{"compound": "Al2CuZr6", "space_group": "P-62m, hexagonal", "method": "r2SCAN", "resistivity × MFP, worst axis [×10⁻¹⁶ Ω m²]": 26.1}